Calculated properties

hybrid DFT (HSE06) run on S5SnSr2 (041) in P2_12_12, #18, top layer S (out of SnS5), then Sr4S3, 2 S, SnS4 (out of SnS5) and Sn, from the bulk band edges finished: surface ionization energy = 5.79 eV
r²SCAN+SOC run on BrNaO2 (010) in P2_1/c, #14, 11.3 Å thick finished: surface ionization energy = 4.71 eV
r²SCAN+rVV10 run on AsSb (100) in P2_13, #198 finished: surface ionization energy = 4.52 eV
TASK run on Mo2S2SeTe, freestanding sheet (remark: doubtful) finished: ionization energy = 5.78 eV
hybrid DFT (HSE06) run on Ca2NiO6Pt (20-1) in C2/m, #12, top layer half a plane of Ni, then 2 O, from the bulk band edges finished: surface ionization energy = 5.27 eV
hybrid DFT (HSE06) run on BaFeKO3 (001) in Cmce, #64, top layer O, then Ba, from the bulk band edges finished: surface ionization energy = 5.06 eV
DFT (LDA) run on CuMgP (11-20) in P6_3mc, #186, 7.9 Å thick finished: surface ionization energy = 4.67 eV
hybrid DFT (HSE06) run on CoNbO6Sr2 (111) in Fm-3m, #225, top layer half a plane of Co, then SrO3, from the bulk band edges finished: surface ionization energy = 5.88 eV
r²SCAN+rVV10 run on Ge8Te7Se in R3m, (11-20) surface, ending in half a plane of Ge2Te4 over Ge, from the bulk band edges finished: surface ionization energy = 4.58 eV
hybrid DFT (HSE06) run on S4SrTm2 (100) in Pnma, #62, top layer Sr, then S, from the bulk band edges (remark: 4f levels left out) finished: surface ionization energy = 5.19 eV
r²SCAN+U run on BaCrF5 (010) in P2_12_12_1, #19, top layer F, then 2 F, from the bulk band edges finished: surface ionization energy = 6.96 eV
r²SCAN+U run on O4Ti2V (010) in Fdd2, #43, top layer 2 O, then Ti2V, from the bulk band edges finished: surface ionization energy = 3.98 eV
DFT (r2SCAN) run on Cd2GeO4 in Fd-3m, (110) surface finished: surface ionization energy = 5.94 eV
hybrid DFT (HSE06) run on BaH2O4Sn2 (001) in P2_1/m, #11, top layer Sn, then Sn and H, from the bulk band edges finished: surface ionization energy = 5.60 eV
DFT (r2SCAN) run on Mg2O4Ti (100) in P4_122, #91, top layer 2 O, then 2 Ti, from the bulk band edges finished: surface ionization energy = 7.38 eV
hybrid DFT (HSE06) run on Cu2Na2O11Si4 (01-1) in P-1, #2, top layer Cu, then NaO, from the bulk band edges finished: surface ionization energy = 7.09 eV